[DFT (LDA)] IrGe2 (space group Pnnm, #58): volume of the unit cell = 100.8 Å³, number of atoms in the cell = 6
[DFT (r2SCAN)] Au7Cu (space group Fm-3m, #225): volume of the unit cell (32 atoms) = 540.8 Å³, volume per atom = 16.90 Å³
[PET-OMAD-S (machine-learned potential)] In2SbBi (space group R3m, #160): volume of the unit cell (hexagonal axes) = 434.6 Å³, number of formula units Z = 3
[r2SCAN+rVV10] LiTlPo (space group Pnma, #62): volume of the unit cell (Z = 4) = 343.6 Å³, volume per atom = 28.63 Å³
[DFT (r2SCAN)] Pt2CuIn (space group P4/mmm, #123): volume of the unit cell = 61.67 Å³, number of atoms in the cell = 4
[HISS] Ba3Sr3As4P2 (space group P-62m): volume of the unit cell = 389.8 Å³, number of formula units Z = 1
[DFT (r2SCAN)] Pd5Cu7 (space group C2/m): volume of the unit cell (Z = 2) = 312.0 Å³
[DFT (LDA)] cadmium sulphide (CdS) (space group P-6m2, #187): volume of the unit cell (2 atoms) = 39.50 Å³
[DFT (r2SCAN)] Mn5Sc3Ti4O16 (space group Pm, #6): volume of the unit cell = 326.5 Å³, number of atoms in the cell = 28
[r2SCAN+SOC] VTaNbIr (space group F-43m, #216): volume of the unit cell (Z = 4) = 249.0 Å³
[rVV10] full-Heusler Ru2VGe: volume of the unit cell (16 atoms) = 223.5 Å³, volume per atom = 13.97 Å³
[r2SCAN+rVV10] CaSb2S3I2 (space group C2/m, #12): volume of the unit cell (Z = 4) = 1011 Å³, volume per atom = 31.60 Å³
[DFT (PBEsol)] pyrite titanium dioxide: volume of the unit cell (Z = 4) = 114.0 Å³
[DFT (PBEsol)] ScBiO3 (space group R-3, #148): volume of the unit cell (hexagonal axes) = 409.3 Å³, number of atoms in the cell = 30, volume per atom = 13.64 Å³
[DFT (r2SCAN)] beta-gold monoselenide (space group C2/m, #12): volume of the unit cell = 190.1 Å³, number of formula units Z = 4, volume per atom = 23.76 Å³
[DFT (PBEsol)] YInN2 (space group Cmmm, #65): volume of the unit cell = 431.0 Å³, number of atoms in the cell = 32
[BEEF-vdW] RhSBr (space group P3m1, #156): volume of the unit cell = 68.24 Å³, number of atoms in the cell = 3, volume per atom = 22.75 Å³
[DFT (r2SCAN)] TiSnO4 (space group I4_1md, #109): volume of the unit cell = 270.5 Å³, number of atoms in the cell = 24
[DFT (LDA)] RbNaCdSnS4 (space group I-4): volume of the unit cell (16 atoms) = 407.9 Å³
[DFT (r2SCAN)] Ca2AgSn8 (space group P4/mmm): volume of the unit cell (Z = 1) = 292.5 Å³
[DFT (PBEsol)] Ru2GeSi (space group P2_1, #4): volume of the unit cell = 108.0 Å³, number of atoms in the cell = 8, volume per atom = 13.50 Å³
[CHGNet 0.3.0 (machine-learned potential)] NiVO4 (space group C2/m, #12): volume of the unit cell = 282.4 Å³, number of formula units Z = 4
[DFT (r2SCAN)] Lu4B6O15 (space group R3, #146): volume of the unit cell (hexagonal axes) = 1047 Å³, number of formula units Z = 3, volume per atom = 13.96 Å³
[SevenNet-l3i5 (machine-learned potential)] Ba2TiMnO6 (space group P4/mmm) (remark: not the ground state): volume of the unit cell (10 atoms) = 129.8 Å³
[rigid-ion Morse (force field)] Ba2ZrTiO6 (space group Pmm2, #25) (remark: doubtful): volume of the unit cell = 138.5 Å³, number of formula units Z = 1, volume per atom = 13.85 Å³
[r2SCAN+rVV10] In4Te4SeS (space group Pc, #7): volume of the unit cell = 668.6 Å³, number of formula units Z = 2, volume per atom = 33.43 Å³
[DFT (r2SCAN)] Rh2SbTe3 (space group Pc, #7): volume of the unit cell = 271.4 Å³, number of formula units Z = 2, volume per atom = 22.62 Å³
[r2SCAN+rVV10] KCuRh2Se4 (space group R3m, #160): volume of the unit cell (hexagonal axes) = 492.2 Å³, number of atoms in the cell = 24, volume per atom = 20.51 Å³
[DFT (r2SCAN)] magnesium metaphosphate (MgP2O6) (space group C2, #5): volume of the unit cell = 241.7 Å³, number of atoms in the cell = 18
[PBEsol+U] Gd3AlC (space group Pm-3m, #221): volume of the unit cell = 117.6 Å³, number of atoms in the cell = 5, volume per atom = 23.53 Å³
[DFT (r2SCAN)] LaCo9Ge4 (space group I4/mcm): volume of the unit cell = 748.2 Å³, number of atoms in the cell = 56, volume per atom = 13.36 Å³
[PET-OMat-S (machine-learned potential)] WCo2 (space group Immm, #71): volume of the unit cell = 73.66 Å³, number of atoms in the cell = 6